- NiRh$_{5}$V$_{2}$ (I4/mmm): r²SCAN shear modulus μ 152 GPa, modulus of elasticity in tension 383 GPa, negative ratio of transverse to axial strain 0.26, calculated density 10.7 g/cm^3, bulk modulus 266 GPa, universal elastic anisotropy index 0.43
- IrSbSe (Pca2$_{1}$): HSE06 + SOC intrinsic Seebeck coefficient along the a axis at 900 K -29 μV K⁻¹, S$_{b}$ (undoped, 900 K) 118 μV K⁻¹, Seebeck tensor component S$_{cc}$ at 900 K without doping 49 μV K⁻¹
- (110)-oriented zinc-blende InSb surface (F-43m), top layer InSb, then InSb, from the bulk band edges: HSE06 surface ionization potential (IP) 4.8 eV [lab value: surface ionisation energy = 4.77 eV (single crystal, (110) face, 300 K, p-type, 5e14 cm-3, photoelectric emission)]
- CoNi2Zn (I4/mmm): r²SCAN calculated density 8.95 g/cm^3, formation energy with respect to competing phases 79 meV per atom, cohesive energy 3.93 eV/atom, electronic density of states at the Fermi level N(E$_{F}$) 0.98 per eV per atom
- CaCdCl$_{6}$Pb (P-31c): r2SCAN+rVV10 electron eff. mass (ab plane) 0.96 mₑ, effective electron mass in the c direction 0.74 mₑ
- AgCu2Br4 (I-4): GFN1-xTB (tight binding) volume 29 A^3/atom
- INaNiO$_{6}$ (P312): r2SCAN + SOC (remark: The holes are so heavy that they may hop rather than move in bands, which the calculation assumes) undoped conductivity σ divided by scattering time τ at 900 K 0.00027 ×10¹⁸ per Ω m s
- wurtz-stannite Cu$_{2}$MgSe$_{4}$Si, V$_\text{Se}^{×}$ center, site 2a at 0 0.7 0.34, Se-rich: r²SCAN ΔE$_{f}$ 2.9 eV
- AuBi$_{3}$Zr$_{5}$ (P6$_{3}$/mcm): r²SCAN number of electrons in occupied 4d states per Zr atom 3.2, barycentre of the filled part of the Zr 4d band referenced to the Fermi energy -1.98 eV, number of electrons in occupied 5d states per Au atom 9.5, barycentre of the filled part of the Au 5d band referenced to the Fermi energy -5.31 eV, number of electrons in occupied 6s states per Bi atom 1.6, barycentre of the filled part of the Bi 6s band referenced to the Fermi energy -11.83 eV
- Ca6SiGeO2 (Fm-3m): r²SCAN (remark: doubtful: the gap is so narrow that the bands may be inverted) hole effective mass m$_{h}$* harmonically averaged over directions 0.060 mₑ
- cubic NdSe(100) grown on zinc-blende AlSb(110): r2SCAN+rVV10 (remark: this method failed a lab check: work of separation) W$_{sep}$ 1.02 J/m²
- Cu2N2C2SO (Pm): HSE06+D3(BJ) theoretical band-gap energy 3.2 eV
- La3Au2In (P4/mmm): r²SCAN number of electrons in occupied 5s states per In atom 1.2, barycentre of the filled part of the In 5s band referenced to the Fermi energy -5.28 eV, number of electrons in occupied 5p states per In atom 2.0, barycentre of the filled part of the In 5p band referenced to the Fermi energy -1.42 eV
- SnTe (R3m): r2SCAN+rVV10 elastic stiffness constant C$_{11}$ 81.9 GPa, elastic stiffness constant C$_{12}$ 16.4 GPa, elastic stiffness constant C$_{13}$ 26.7 GPa, elastic stiffness constant C$_{33}$ 42.1 GPa, elastic stiffness constant C$_{44}$ 34.5 GPa, elastic stiffness constant C$_{14}$ -19.0 GPa
- Ca$_{2}$GdO$_{3}$ (C2/m), Ta$_\text{Ca}$ center, 1 in 8: PBEsol lattice parameter a 5.813 Å, cell length b 3.356 Å, c-axis length 8.178 Å, ⟨d⟩ from the doped site to its 6 NNs 2.258 Å, volume change per atom -2.954 %
- Hf$_{2}$NZnZr (Cmcm): r²SCAN B$_{0}$ 155 GPa
- Mg2SeS (R-3m), neutral Mg vacancy, Mg-rich: r²SCAN unrelaxed defect formation energy 5.41 eV, change in total magnetic moment 0.0 μB
- B$_{2}$Ru$_{5}$Ta$_{3}$ (P4/mbm): r²SCAN mean Bader atomic volume of tantalum 13.0 Å^3, mean Bader atomic volume of ruthenium 15.7 Å^3, mean Bader atomic volume of boron 7.3 Å^3
- Ba$_{6}$Bi$_{3}$Sb (P2$_{1}$/c): r2SCAN+rVV10 shifted to the HSE06 gap RI (long-wavelength limit) 2.97, clamped-ion dielectric permittivity ε(∞) 8.81, refractive index at 589 nm 3.71, double refraction at long wavelengths 0.088, birefringence Δn at 589 nm 0.370, absorption threshold for vertical transitions at α = 1 μm⁻¹ 1.18 eV
- CoK$_{2}$S$_{2}$ (Ibam): r2SCAN+rVV10 ΔH$_{f}$ -1.1 eV/atom
- Ac$_{2}$Ca$_{3}$O$_{14}$Sb$_{3}$ (C2/m): r²SCAN mean Bader atomic volume of calcium 11.9 Å^3, mean Bader atomic volume of actinium 20.8 Å^3, mean Bader atomic volume of antimony 9.2 Å^3, mean Bader atomic volume of oxygen 14.6 Å^3
- CaMnO$_{6}$Ti$_{2}$ (P4$_{2}$mc): r2SCAN+U rms displacement of O along c at 298 K 0.076 Å, r.m.s. amplitude of thermal vibration of O transverse to the c-axis at T = 298 K 0.076 Å
- wurtzite GaN, Sr$_\text{Ga}$ center: r2SCAN with HSE06 band edges (remark: further charges may be stable) ZPL (e⁻ capture at q = 0) 2.28 eV, structural relaxation energy after a defect of charge 0 captures an electron 0.52 eV, ⟨ħω⟩ (e⁻ capture, initial q = 0) 55 meV, lower bound on the Huang–Rhys factor S for electron capture in charge state 0 9.4, classical activation energy for non-radiative electron capture by a centre of charge 0 1.51 eV, luminescence band maximum for radiative capture of an electron by the defect with charge 0 1.76 eV
- PoSc (P6$_{3}$/mmc): PBEsol shear modulus μ 27 GPa, modulus of elasticity in tension 70 GPa